Q: What does PBE0 give for Al₂BP₃ (P3m1) (at 1.5 GPa)?
A: The calculated band gap is 2.4 eV.

Task: estimate the r²SCAN-L result for Zn₃HgCdS₅ (R3m).
Answer: calculated band gap 1.0 eV

Task: estimate the HSE03 result for the Bi₃InTe₄(1 0 0) surface (I4/mmm) (12.8 Å film).
Answer: calculated band gap 0.0 eV

Task: estimate the r²SCAN+U result for Mn3Cr(PO4)4 (Pm).
Answer: calculated band gap 1.3 eV

Task: estimate the DFT-r2SCAN result for K3TlF6 (P21/c).
Answer: calculated band gap 4.5 eV

Task: estimate the DFT-r2SCAN result for SnPt₁₄Mn (P4/mmm).
Answer: calculated band gap 0.0 eV

Q: What does DFT-r2SCAN give for Ga₂BeLa₂O₇ (P4̄2₁m)?
A: The calculated band gap is 4.5 eV.

Task: estimate the DFT-HSE06 result for Rb2PtH2 (R-3m).
Answer: calculated band gap 3.2 eV

Q: What does DFT-HSE06 give for Cr3Al2C (P4132)?
A: The calculated band gap is 0.0 eV.

Q: What does GW (G0W0@r²SCAN) give for SnIrSe (P2₁/c)?
A: The calculated band gap is 1.0 eV.

Q: What does HSE06+D3 give for TiOCl2 (P63/mmc)?
A: The calculated band gap is 1.3 eV.

Task: estimate the DFT-HSE06 result for In₃N₂Sb (P31m) (+1% uniaxial strain along [0001]).
Answer: calculated band gap 0.0 eV

Task: estimate the DFT-HSE06 result for NbTiCN (P3̄m1).
Answer: calculated band gap 0.0 eV

Q: What does DFT-PBEsol give for the (100) surface of TiIrAl2 (I-4m2) (5.8 Å film)?
A: The calculated band gap is 0.0 eV.

Q: What does DFT-r2SCAN give for BaK₄Rb (P3̄m1)?
A: The calculated band gap is 0.0 eV.

Q: What does rVV10 give for NbMoS2Se2 (P-6m2)?
A: The calculated band gap is 0.0 eV.

Task: estimate the DFT-HSE06 result for TlPbYBr6 (P-31c).
Answer: calculated band gap 4.3 eV

Q: What does HISS give for InFrSe₂ (R3̄m)?
A: The calculated band gap is 2.1 eV.

Q: What does DFT-HSE06 give for Ir₂MnTe₆ (C2/m)?
A: The calculated band gap is 0.0 eV.

Q: What does DFT-HSE06 give for C₁₆H₁₃IN₂O (P1̄)?
A: The calculated band gap is 4.1 eV.

Q: What does r²SCANh give for TaLu₃O₇ (C222₁)?
A: The calculated band gap is 4.8 eV.

Task: estimate the DFT-HSE06 result for Sn₂ZnCdO₆ (R3).
Answer: calculated band gap 3.0 eV

Task: estimate the HISS result for In3GaAsPSb2 (Cm) (-1.5% biaxial strain in the (001) plane).
Answer: calculated band gap 0.5 eV

Q: What does DFT (LDA) give for CuRh2Pt (I4/mmm) (on the lattice of IrRh2Pt)?
A: The calculated band gap is 0.0 eV.

Task: estimate the SCAN0 result for ZrLiCsF₆ (P312).
Answer: calculated band gap 10.4 eV

Task: estimate the DFT-HSE06 result for Mg₂BaSb₂ (P3̄m1).
Answer: calculated band gap 1.4 eV

Q: What does DFT-PBEsol give for SnSTe (I2₁2₁2₁) (-3% uniaxial strain along [100])?
A: The calculated band gap is 0.4 eV.

Task: estimate the DFT-r2SCAN result for Al₁₀Si₂O₁₉ (Cmc2₁).
Answer: calculated band gap 4.2 eV

Q: What does vdW-DF-cx give for antifluorite Sr₂Si (+1.6% biaxial strain in the (001) plane, other dimensions held)?
A: The calculated band gap is 0.8 eV.

Task: estimate the DFT-HSE06 result for Cu6OF11 (P1).
Answer: calculated band gap 1.7 eV

Q: What does DFT-HSE06 give for CsScH₂P₂O₈ (P2₁/c)?
A: The calculated band gap is 7.1 eV.

Q: What does r²SCAN+rVV10 give for HgAg₂GeTe₂Se₂ (Fmm2)?
A: The calculated band gap is 0.0 eV.